First-principles data

## F2O2Sr2 [C2/m, no. 12], electron transport
r2SCAN + SOC results
(PF/τ)_max (300 K): 21 ×10¹⁰ W/(m K² s)
(PF/τ)_max (600 K): 51 ×10¹⁰ W/(m K² s)
(PF/τ)_max (900 K): 71 ×10¹⁰ W/(m K² s)

## Mn4Ta3Ti [P4/mmm, no. 123]
r2SCAN results
EFG tensor eigenvalue V_zz for Ti: -0.61 ×10²¹ V/m²
η_Q(Ti): 0.00
magnitude of the Ti quadrupole coupling constant: 3.67 MHz
highest Ti NQR frequency: 0.787 MHz

## F-43m ZnSe(110) on P-3m1 CaMg2N2(10-11)
r2SCAN+rVV10 with HSE06 band edges results
ΔE_v (ZnSe relative to CaMg2N2): -0.90 eV
ΔE_c (ZnSe relative to CaMg2N2): -1.87 eV

## brizziite (sodium antimonate)
r2SCAN results
Frohlich constant for electrons: 1.78
polaronic binding energy of a conduction electron: 119 meV
electron-polaron mass m_pol: 0.57 m₀
hole Fröhlich parameter α_h: 7.62
average LO phonon energy: 66 meV

## RbHgFe2Cl8 [C2/m]
r2SCAN+U+rVV10 results
fully spin-polarised energy range at the top of the valence band: 1.67 eV
opposite-spin conduction band edge above the CBM: 0.52 eV

## PSe [C2/m]
r2SCAN+rVV10 results
cell volume per atom: 27.4 Å³/atom

## ordered Cd0.5Hg0.5Te [P3121, no. 152], neutral copper interstitial defect, 36 atoms per supercell
r2SCAN results
calculated maximum bandgap in the neighbourhood of the Fermi energy: 0.906 eV
calculated HOMO-LUMO gap: 0.000 eV

## wurtzstannite copper zinc germanium sulfide, uniaxially strained by +1.6% along [010], zero transverse strain
PBEsol results
orientationally averaged effective hole mass (harmonic average): 0.322 m₀
energy difference ΔE with respect to the unstrained lattice: 1.738 meV/atom
applied uniaxial stress (σ > 0 for tension): 2.071 GPa

## Ca8Si11 [Imm2]
r2SCAN results
Ca 3d partial density of states at the Fermi level per eV per Ca atom: 0.43
Si 3p partial density of states at the Fermi level per eV per Si atom: 0.26

## Cu4Sc3Y [P4/mmm, no. 123]
r2SCAN results
ratio of absorption cross-section to particle volume for a small sphere suspended in water at wavelengths of 400 to 700 nm: 27 μm²/μm³
ratio of absorption cross-section to particle volume for a small sphere suspended in water at wavelengths of 700 to 1350 nm: 8.6 μm²/μm³

## Br2FTm [Immm, no. 71]
HSE06 results
remark: 4f levels left out
calculated E_g^dir: 5.04 eV

## tetragonal TiAl3 (001) on L10 MnPt (110)
r2SCAN+rVV10 results
work of interfacial separation: 4.83 J/m²
closest atomic contact across the interface: 2.59 Å
work function of TiAl3 minus that of MnPt: -0.37 eV

## Nb5Ti2 [I4/mmm, no. 139]
r2SCAN results
resistivity–mean free path product along the worst axis: 18.8 ×10⁻¹⁶ Ω m²

## beta-Ti3Au [Pm-3n], Au 4f core level, reference: gold, in space group 225
r2SCAN results
binding energy with respect to E_F: 85.05 eV
core-level binding energy shift: 1.05 eV
initial-state shift: 1.35 eV
final-state screening contribution to the chemical shift: -0.30 eV

## Zn3Te2Se [Immm]
r2SCAN results
ρ_calc: 6.676 g/cm3
mean distance to the closest neighbouring atom: 2.722 Å
lattice parameter a: 3.917 Å
b lattice parameter: 5.606 Å
lattice parameter c: 12.01 Å
average nearest-neighbor distance at the 6-coordinate Zn site: 2.806 Å

## AgAl2Ga [R-3m, no. 166]
r2SCAN results
B_0: 88 GPa